At the r²SCAN level, wurtzite magnesium telluride (P63mc) (applied [11-20]–[1-100] shear of +4.5%) shows a mean distance to the closest neighbouring atom of 2.791 angstrom, a minimum distance from Te to its nearest neighbors of 2.791 angstrom and a distance from tellurium to the furthest atom in its first coordination sphere of 2.809 angstrom.

At the HSE level, AgLiCu2Br4 (I222) (on the lattice of KLiCu2Br4) shows a mean distance to the closest neighbouring atom of 2.467 angstrom and an average distance from the Ag site to its 8 nearest neighbors of 3.527 angstrom.

According to HSE, a (110)-oriented wurtzite-derived Mg2SbN3 surface (d_slab = 5.1 Å) has a mean distance to the closest neighbouring atom of 1.955 angstrom, a slab thickness d between the centres of the outermost atoms of 3.498 angstrom and a minimum nearest-neighbour distance of 1.905 angstrom.

At the GGA-PBEsol level, a (10-10)-oriented trigonal LaVN2 surface (P3121) (d_slab = 6.4 Å) shows a mean distance to the closest neighbouring atom of 1.959 angstrom, a slab thickness d between the centres of the outermost atoms of 5.855 angstrom and a minimum nearest-neighbour distance of 1.719 angstrom.

According to GGA-PBEsol, the (0001) facet of rhombohedral trichromium dicarbide (Cr3C2) (R-3c) (d_slab = 6.8 Å) has a mean distance to the closest neighbouring atom of 1.880 angstrom, a slab thickness d between the centres of the outermost atoms of 6.294 angstrom and a minimum nearest-neighbour distance of 1.855 angstrom.

According to HSE, stannite CZGeS (I-42m) ((001) biaxial strain, ε∥ = -1.5%, ε⊥ = 0) has a mean distance to the closest neighbouring atom of 2.257 angstrom, a minimum distance from S to its nearest neighbors of 2.228 angstrom and a distance from sulfur to the furthest atom in its first coordination sphere of 2.339 angstrom.

According to HSE, a (10-11)-oriented rhombohedral YBiO3 surface (R-3) (d_slab = 9.8 Å) has a mean distance to the closest neighbouring atom of 2.120 angstrom, a slab thickness d between the centres of the outermost atoms of 8.827 angstrom and a minimum nearest-neighbour distance of 2.055 angstrom.

According to HSE, tetragonal ordered Cs0.5Na0.5Br (P4/nmm) ((001) biaxial strain, ε∥ = +1.5%, ε⊥ = 0) has a mean distance to the closest neighbouring atom of 3.025 angstrom, a minimum distance from Na to its nearest neighbors of 2.803 angstrom and a distance from sodium to the furthest atom in its first coordination sphere of 2.913 angstrom.

According to HSE06+D3, monoclinic C2N4O4Te3 (C2/c) (+3% strain along [100], no Poisson relaxation) has a mean distance to the closest neighbouring atom of 1.506 angstrom, a minimum distance from N to its nearest neighbors of 1.226 angstrom and a distance from nitrogen to the furthest atom in its first coordination sphere of 1.899 angstrom.

At the r²SCAN level, a (100)-oriented tetragonal FeRh2Pt surface (I-4m2) (d_slab = 7.6 Å) shows a mean distance to the closest neighbouring atom of 2.610 angstrom, a slab thickness d between the centres of the outermost atoms of 5.653 angstrom and a minimum nearest-neighbour distance of 2.595 angstrom.

According to GGA-PBEsol, tetragonal zirconium oxide sulfide (ZrOS) (P4/nmm) (lattice parameters set to UOS values) has a mean distance to the closest neighbouring atom of 2.466 angstrom and an average distance from the Zr site to its 4 nearest neighbors of 2.248 angstrom.

According to GGA-PBEsol, monoclinic BaEu2Cu6Al3 (C2/m) ((010) biaxial strain, ε∥ = +3.6%, ε⊥ = 0) has a mean distance to the closest neighbouring atom of 2.619 angstrom, a minimum distance from Cu to its nearest neighbors of 2.485 angstrom and a distance from copper to the furthest atom in its first coordination sphere of 2.710 angstrom.